compound, space group, method, shortest Al–Ge bond length [Å], shortest Ba–Al bond length [Å]
BaAl3Ge3, Pm-3n, r2SCAN, 2.49, 3.94